First-principles data

CdMgTe4Zn2 (R3m, no. 160), carriers: both by HSE => electron mass in HSE06, in the lightest direction 0.12 mₑ, electron mass in HSE06, in the heaviest direction 0.17 mₑ, assured density-of-states mass of the electrons in HSE06 0.13 mₑ, complexity factor of the electrons in HSE06 0.9, assured complexity factor of the electrons in HSE06 0.9, least vertical distance from the electrons' band to the next, near its edge, in HSE06 0.60 eV